BaRhP2O8 (C2/m, #12) / DFT-HSE06 / sizes of the largest moments within atomic spheres (Rh) 0.54 μB
barium manganese hafnium selenide (Ba2MnHfSe5) (Cmc21, #36) / DFT-r2SCAN / Neel temperature 26 K / mean field temperature 152 K / Curie Weiss temperature -152 K / magnon bandwidth 16 meV / fastest magnon speed 10 km/s / slowest magnon speed 0.56 km/s